tetragonal Ge1 Nb1 Ti1 (space group P4/nmm, No. 129) / SOGGA / unit cell volume (6 atoms): 95.08 Å³ / volume per atom: 15.85 Å³
tetragonal Al1 As1 Ru1 (space group P4/nmm, No. 129) / HSE06 / unit cell volume: 94.00 Å³ / number of formula units Z: 2 / volume per atom: 15.67 Å³
rhombohedral Nb2 P1 Te2 (space group R-3m, No. 166) / r2SCAN+rVV10 / unit cell volume (hexagonal axes, Z = 9): 1030 Å³
monoclinic Cl8 Na2 Pu1 Tl1 (space group P2/m, No. 10) / r2SCAN+rVV10 / unit cell volume (12 atoms): 323.3 Å³
HfCu2Si2 (space group I4/mmm) / SevenNet-0 (machine-learned potential) / unit cell volume: 142.4 Å³ / number of atoms in the cell: 10 / volume per atom: 14.24 Å³
rhombohedral Ba6 Bi1 Na2 O12 Sb1 (space group R-3, No. 148) / MACE-MPA-0+D3(BJ) (machine-learned potential) / unit cell volume (hexagonal axes): 1137 Å³ / number of atoms in the cell: 66
rhombohedral Fe1 Hf2 Mn3 (space group R-3m, No. 166) / SevenNet-l3i5 (machine-learned potential) / unit cell volume (hexagonal axes, Z = 3): 258.0 Å³
MgCdZn2S4 (space group P3m1) / CHGNet 0.3.0 (machine-learned potential) / unit cell volume: 179.0 Å³ / number of formula units Z: 1 / volume per atom: 22.37 Å³
monoclinic Nb1 Pt1 Sn2 Te8 (space group P2/m, No. 10) / SCAN+rVV10 / unit cell volume: 348.8 Å³ / number of atoms in the cell: 12
hexagonal Al1 I1 (space group P6₃/mmc, No. 194) / LDA / unit cell volume: 123.1 Å³ / number of atoms in the cell: 4
rhombohedral Ca1 O2 Sr1 (space group R-3m, No. 166) / r2SCAN / unit cell volume (hexagonal axes): 185.2 Å³ / number of formula units Z: 3
orthorhombic Ag1 As2 Cu1 S2 (space group Pmn2₁, No. 31) / PBE+D3 / unit cell volume: 254.6 Å³ / number of atoms in the cell: 12
Lu2ZrO5 (space group Cmcm) / r2SCAN+D3(BJ)-ATM / unit cell volume (Z = 4): 475.9 Å³ / volume per atom: 14.87 Å³
Ta5W (space group P4/mmm) / r2SCAN / unit cell volume (Z = 1): 105.8 Å³
Rb2PdTeO5 (space group P21/m) / PBE / unit cell volume: 408.4 Å³ / number of formula units Z: 2
cristobalite-type BAsO₄ / r2SCAN+rVV10 / unit cell volume: 134.0 Å³ / number of atoms in the cell: 12 / volume per atom: 11.17 Å³